DFT results

r²SCAN run on Ti4GeC2 (Cmcm) finished: elastic constant (C11) = 327 GPa, elastic constant (C12) = 135 GPa, elastic constant (C13) = 116 GPa, elastic constant (C22) = 287 GPa, elastic constant (C23) = 127 GPa, elastic constant (C33) = 308 GPa
derived from HSE06, and from the study of doping limits (r2SCAN+rVV10, against HSE06's band edges) run on Ga10Se13 (R3) finished: span between the two doping limits = 0.67 eV
r²SCAN run on La2CuSbS5 (Cmc2_1) finished: electrons per atom (filled shells, La 5d) = 1.7, electrons per atom (filled shells, La 4f) = 0.2, band centre from the valence band top (filled shells, La 4f) = -2.16 eV, electrons per atom (filled shells, Cu 3d) = 9.7, band centre from the valence band top (filled shells, Cu 3d) = -2.45 eV, electrons per atom (filled shells, Sb 5s) = 1.9
r²SCAN run on Mg2Au3 (Fdd2) finished: colour CIELAB (L*) = 87, colour CIELAB (a*) = 0.00, colour CIELAB (b*) = 0.00, colour CIELAB (C*) = 0.00
r²SCAN run on ordered Ge0.5Si0.5S2 (I-4) finished: volume = 23 Å³/atom
r²SCAN run on NaCr3S5 (C2/m) finished: net magnetic moment = 0.0 μB/atom
r²SCAN run on HfAs2 (hafnium diarsenide) (I4/mcm) finished: daylight through a 10 nm film = 22 %, width of hyperbolic range = 0.03 eV, mean interband ε2 from 800 to 2500 nm = 8.1
r2SCAN+rVV10 run on Y3Cu3Sb4 (I-43d) finished: formation energy = -0.8 eV/atom
r2SCAN+rVV10 run on 1L-WSSe (S side down) on a PdBi2 electrode finished: unrelaxed work of separation = 0.352 J/m², spacing = 3.44 Å, work function of the contact = 3.82 eV, change of vacuum level on adding the sheet = -0.187 eV
r2SCAN+rVV10 shifted to the HSE06 gap run on TlAs4O6Br (P6/mmm) finished: refractive index at long wavelengths = 2.03, electronic permittivity = 4.12, refractive index at 589 nm = 2.09, birefringence at long wavelengths = 0.128, birefringence at 589 nm = 0.143, Abbe number = 25
HSE06+BSE run on tetragonal strontium hafnate finished: binding energy of the lowest direct exciton = 0.546 eV, refractive index at 589 nm with excitons = 2.132
LAK run on Nb3Si2 (P4/mbm), -0.8% biaxial strain in the (100) plane finished: density of states within about 0.2 eV of the Fermi level = 0.608 states/eV per atom
r2SCAN+U run on Rb2GaNp3O12 (C2/m) finished: net magnetic moment = 0.0 μB/atom
r²SCAN run on HfTa3Si2 (001) (Fmm2) finished: surface energy = 3.0 J/m2
HSE06 run on Ti0.881Sn0.119O2 (P4_2/mnm), configurationally random alloy finished: calculated band gap with spin-orbit coupling = 3.54 eV
r²SCAN run on Mg2TiAu2Ga2 (R-3m) finished: formation energy = -0.4 eV/atom
rev-vdW-DF2 run on Sn2Ge4SeTe5 (P3m1) finished: volume = 30 Å³/atom
PET-OMat-S (machine-learned potential) run on Mg2Pd3Sb (P-3m1) finished: lowest optical phonon at the zone centre (negative if imaginary) = 70.57 cm⁻¹
r²SCAN run on RuAsSe (P2_1) finished: hole mass (harmonic mean over directions) = 0.876 m_e
r²SCAN run on Fe5Ni4 (I4/mmm) finished: shear modulus = 72.2 GPa, Young's modulus = 193 GPa, Poisson ratio = 0.33, density = 8.37 g/cm³, hydrostatic bulk modulus = 191 GPa, universal anisotropy index = 2.2
r²SCAN run on Ca2BiSnO6 (R3) finished: elastic constant (C15) = -6.0 GPa
r²SCAN run on Pd5Si2 (C2/c) finished: bulk modulus = 166 GPa
GW (G₀W₀@r2SCAN) run on ordered Mg0.875Cd0.0625Zn0.0625O (Pmmm) finished: calculated band gap = 5.1 eV
r²SCAN run on Y3Zn2Ga7 (Cmmm) finished: nearest neighbours (Zn–Ga) = 2.40 Å, nearest neighbours (Y–Ga) = 2.94 Å